Simulation summary

[r2SCAN+rVV10 shifted to the HSE06 gap] Ba3In2As4 [C2/c]: computed absorption edge offset above Eg = 0.18 eV, direct absorption onset at α = 10 μm⁻¹ = 2.13 eV, direct contribution to the absorption coefficient at 589 nm = 7.9 per μm, limiting efficiency of a 0.5-micrometre-thick solar cell based on the direct absorption spectrum = 27.7 %
[r²SCAN] Al4 In1 La2 Zn3 [P-4m2, No. 115], neutral point defect In_Zn (4-fold site), 30-atom cell: average outward breathing displacement of the defect's nearest neighbours = 0.114 Å, max. displacement of host atoms = 0.120 Å